* SnCaAs₂ [I-42d, No. 122]: AK13 hole conductivity effective mass (directional harmonic mean) 0.830 m_e
* V4Cr3Ni [Pmmm]: DFT (r2SCAN) bare intraband plasma frequency ħω_p 4.42 eV, minimum unscreened ħω_p over polarizations 4.02 eV, lowest plasmon energy 10.53 eV, solar absorptance α_s (opaque) 42 %, VLT (10 nm film) 16 %, bandwidth of hyperbolic dispersion 0.00 eV